V4CrMn in P4/mmm / r2SCAN meta-GGA / formation energy relative to the convex hull: 22 meV atom⁻¹ / energy of cohesion: 4.29 eV per atom / N(E_F): 0.77 per eV per atom / bare Sommerfeld coefficient: 10.86 mJ/(mol K²) / mass per unit volume: 6.92 g cm⁻³